DFT-PBE gives Ti₃O₄ in P2₁/m, no. 11 a unit cell volume of 131.7 Å³ and a number of atoms in the cell of 14.